Task: estimate the r²SCAN+U result for Na₂Co(AsO₄)(CO₃) [No. 11].
Answer: field gradient Vzz (Na) 1.35 ×10²¹ V/m², field gradient's asymmetry (Na) 0.49, quadrupole coupling size (Na) 3.40 MHz, highest NQR line (Na) 1.77 MHz, field gradient Vzz (Co) -1.75 ×10²¹ V/m² and field gradient's asymmetry (Co) 0.04

Q: What does DFT-r2SCAN give for Y₃Ni₂Zn [No. 123]?
A: The field gradient Vzz (Ni) is 0.24 ×10²¹ V/m², the field gradient's asymmetry (Ni) is 0.00, the quadrupole coupling size (Ni) is 0.948 MHz, the highest NQR line (Ni) is 0.474 MHz, the field gradient Vzz (Zn) is 0.75 ×10²¹ V/m² and the field gradient's asymmetry (Zn) is 0.00.

Task: estimate the r²SCAN+rVV10 result for Tl₅YCl₈ [No. 5].
Answer: field gradient Vzz (Y) 6.02 ×10²¹ V/m² and field gradient's asymmetry (Y) 0.43

Q: What does DFT-r2SCAN give for Rb2BaCdF6 [P21/c]?
A: The field gradient Vzz (Rb) is -2.83 ×10²¹ V/m², the field gradient's asymmetry (Rb) is 0.45, the quadrupole coupling size (Rb) is 9.14 MHz, the highest NQR line (Rb) is 4.72 MHz, the field gradient Vzz (Ba) is 2.93 ×10²¹ V/m² and the field gradient's asymmetry (Ba) is 0.30.

Q: What does DFT-r2SCAN give for K₃Sr(PO₄)₂ [No. 12]?
A: The field gradient Vzz (Sr) is -3.03 ×10²¹ V/m², the field gradient's asymmetry (Sr) is 0.56, the quadrupole coupling size (Sr) is 22.3 MHz, the highest NQR line (Sr) is 3.62 MHz, the field gradient Vzz (P) is 0.81 ×10²¹ V/m² and the field gradient's asymmetry (P) is 0.19.

Task: estimate the DFT-r2SCAN result for NiCuIn₄ [No. 140].
Answer: field gradient Vzz (Cu) -1.24 ×10²¹ V/m², field gradient's asymmetry (Cu) 0.00, quadrupole coupling size (Cu) 6.59 MHz, highest NQR line (Cu) 3.30 MHz, field gradient Vzz (In) 14.0 ×10²¹ V/m² and field gradient's asymmetry (In) 0.61

Q: What does DFT-r2SCAN give for LaNiPdGa [P-6m2]?
A: The field gradient Vzz (Ni) is 3.93 ×10²¹ V/m², the field gradient's asymmetry (Ni) is 0.00, the quadrupole coupling size (Ni) is 15.4 MHz, the highest NQR line (Ni) is 7.70 MHz, the field gradient Vzz (Pd) is 11.3 ×10²¹ V/m² and the field gradient's asymmetry (Pd) is 0.00.

Task: estimate the DFT-r2SCAN result for La3Pt4Zn2 [C2/m].
Answer: field gradient Vzz (Zn) 5.28 ×10²¹ V/m², field gradient's asymmetry (Zn) 0.47, quadrupole coupling size (Zn) 15.6 MHz and highest NQR line (Zn) 4.50 MHz

Task: estimate the DFT-r2SCAN result for Ta₅Mo₂ [No. 12].
Answer: field gradient Vzz (Mo) 1.07 ×10²¹ V/m², field gradient's asymmetry (Mo) 0.88, quadrupole coupling size (Mo) 0.567 MHz and highest NQR line (Mo) 0.153 MHz

Task: estimate the r²SCAN+rVV10 result for ZnSnSb₂ [No. 115].
Answer: field gradient Vzz (Sb) -27.2 ×10²¹ V/m², field gradient's asymmetry (Sb) 0.56, quadrupole coupling size (Sb) 357 MHz and highest NQR line (Sb) 101 MHz

Task: estimate the DFT-r2SCAN result for Cu₄Zn₅Si [No. 12].
Answer: field gradient Vzz (Si) 4.41 ×10²¹ V/m² and field gradient's asymmetry (Si) 0.32

Task: estimate the DFT-r2SCAN result for Ag₅TeO₅ [No. 12].
Answer: field gradient Vzz (Te) 19.7 ×10²¹ V/m² and field gradient's asymmetry (Te) 0.14

Task: estimate the r²SCAN+U result for AgNiF₅ [No. 15].
Answer: field gradient Vzz (Ag) -21.4 ×10²¹ V/m², field gradient's asymmetry (Ag) 0.17, field gradient Vzz (Ni) -4.41 ×10²¹ V/m², field gradient's asymmetry (Ni) 0.19, quadrupole coupling size (Ni) 17.3 MHz and highest NQR line (Ni) 8.70 MHz

Q: What does DFT-r2SCAN give for Rh5CuAl6 [Immm]?
A: The field gradient Vzz (Cu) is -0.46 ×10²¹ V/m², the field gradient's asymmetry (Cu) is 0.75, the quadrupole coupling size (Cu) is 2.43 MHz and the highest NQR line (Cu) is 1.32 MHz.

Task: estimate the DFT-r2SCAN result for YScPTe [No. 160].
Answer: field gradient Vzz (Y) -1.46 ×10²¹ V/m², field gradient's asymmetry (Y) 0.00, field gradient Vzz (Sc) 0.23 ×10²¹ V/m², field gradient's asymmetry (Sc) 0.00, quadrupole coupling size (Sc) 1.24 MHz and highest NQR line (Sc) 0.266 MHz

Q: What does DFT-r2SCAN give for TaRu₃ [No. 62]?
A: The field gradient Vzz (Ta) is -1.29 ×10²¹ V/m², the field gradient's asymmetry (Ta) is 0.80, the quadrupole coupling size (Ta) is 98.5 MHz and the highest NQR line (Ta) is 19.7 MHz.

Task: estimate the r²SCAN+rVV10 result for Tl₆SeI₂Br₂ [No. 12].
Answer: field gradient Vzz (Br) -6.56 ×10²¹ V/m², field gradient's asymmetry (Br) 0.19, quadrupole coupling size (Br) 48.9 MHz and highest NQR line (Br) 24.6 MHz

Task: estimate the DFT-r2SCAN result for AgMgRhCl₆ [No. 163].
Answer: field gradient Vzz (Ag) -2.28 ×10²¹ V/m², field gradient's asymmetry (Ag) 0.00, field gradient Vzz (Mg) 0.30 ×10²¹ V/m², field gradient's asymmetry (Mg) 0.00, quadrupole coupling size (Mg) 1.44 MHz and highest NQR line (Mg) 0.432 MHz

Task: estimate the DFT-r2SCAN result for Sr₂FeN₂ [No. 12].
Answer: field gradient Vzz (Fe) 10.1 ×10²¹ V/m² and field gradient's asymmetry (Fe) 0.99

Task: estimate the DFT-r2SCAN result for LaYGe₃ [No. 63].
Answer: field gradient Vzz (La) -5.72 ×10²¹ V/m², field gradient's asymmetry (La) 0.71, quadrupole coupling size (La) 28.5 MHz, highest NQR line (La) 5.78 MHz, field gradient Vzz (Y) 0.84 ×10²¹ V/m² and field gradient's asymmetry (Y) 0.57

Q: What does DFT-r2SCAN give for InAlO₂ [No. 166]?
A: The field gradient Vzz (In) is 10.7 ×10²¹ V/m², the field gradient's asymmetry (In) is 0.00, the quadrupole coupling size (In) is 199 MHz, the highest NQR line (In) is 33.2 MHz and the field gradient's asymmetry (Al) is 0.00.

Task: estimate the r²SCAN+rVV10 result for CaIn2Sb [I-4m2].
Answer: field gradient Vzz (Ca) -0.36 ×10²¹ V/m², field gradient's asymmetry (Ca) 0.00, quadrupole coupling size (Ca) 0.356 MHz, highest NQR line (Ca) 0.076 MHz, field gradient Vzz (Sb) -3.66 ×10²¹ V/m² and field gradient's asymmetry (Sb) 0.00

Task: estimate the r²SCAN+U result for LiCd2MoF8 [Cmmm].
Answer: field gradient Vzz (Li) -0.195 ×10²¹ V/m², field gradient's asymmetry (Li) 0.47, quadrupole coupling size (Li) 0.189 MHz, highest NQR line (Li) 0.098 MHz, field gradient Vzz (Cd) 2.53 ×10²¹ V/m² and field gradient's asymmetry (Cd) 1

Task: estimate the r²SCAN+rVV10 result for K₂AgRuBr₆ [No. 166].
Answer: field gradient Vzz (Ag) -0.61 ×10²¹ V/m² and field gradient's asymmetry (Ag) 0.26

Task: estimate the r²SCAN+rVV10 result for HgCdAsBr [No. 51].
Answer: field gradient Vzz (Cd) -15.3 ×10²¹ V/m², field gradient's asymmetry (Cd) 0.59, field gradient Vzz (As) -5.25 ×10²¹ V/m², field gradient's asymmetry (As) 0.62, quadrupole coupling size (As) 39.5 MHz and highest NQR line (As) 21.0 MHz

Q: What does DFT-r2SCAN give for Mn4Co3Ru [Pmmm]?
A: The field gradient Vzz (Ru) is 3.51 ×10²¹ V/m², the field gradient's asymmetry (Ru) is 0.47, the quadrupole coupling size (Ru) is 39.1 MHz and the highest NQR line (Ru) is 11.3 MHz.

Q: What does DFT-r2SCAN give for Sr₂Pt₄Zn₃Sb [No. 115]?
A: The field gradient Vzz (Sr) is 1.56 ×10²¹ V/m², the field gradient's asymmetry (Sr) is 0.17, the quadrupole coupling size (Sr) is 11.5 MHz, the highest NQR line (Sr) is 1.91 MHz, the field gradient Vzz (Sb) is -4.51 ×10²¹ V/m² and the field gradient's asymmetry (Sb) is 0.00.

Q: What does r²SCAN+U give for TiSb₃(PO₄)₆ [No. 146]?
A: The field gradient Vzz (Ti) is -1.20 ×10²¹ V/m², the field gradient's asymmetry (Ti) is 0.00, the quadrupole coupling size (Ti) is 7.17 MHz and the highest NQR line (Ti) is 1.54 MHz.

Q: What does DFT-r2SCAN give for CuAuIn₂ [No. 38]?
A: The field gradient Vzz (Cu) is 3.59 ×10²¹ V/m², the field gradient's asymmetry (Cu) is 0.04, the quadrupole coupling size (Cu) is 19.1 MHz and the highest NQR line (Cu) is 9.55 MHz.

Q: What does DFT-r2SCAN give for ScAu6Si2 [P4/mmm]?
A: The field gradient Vzz (Sc) is -0.51 ×10²¹ V/m², the field gradient's asymmetry (Sc) is 0.00, the quadrupole coupling size (Sc) is 2.69 MHz, the highest NQR line (Sc) is 0.576 MHz and the field gradient's asymmetry (Si) is 0.00.

Task: estimate the DFT-r2SCAN result for Cs₂Hg₃F₈ [No. 12].
Answer: field gradient Vzz (Cs) -5.84 ×10²¹ V/m², field gradient's asymmetry (Cs) 0.78, quadrupole coupling size (Cs) 0.484 MHz and highest NQR line (Cs) 0.097 MHz

Q: What does r²SCAN+U+rVV10 give for TlBaMnBr₅ [No. 15]?
A: The field gradient Vzz (Tl) is 14.2 ×10²¹ V/m², the field gradient's asymmetry (Tl) is 0.45, the field gradient Vzz (Ba) is -8.97 ×10²¹ V/m², the field gradient's asymmetry (Ba) is 0.38, the quadrupole coupling size (Ba) is 51.2 MHz and the highest NQR line (Ba) is 26.2 MHz.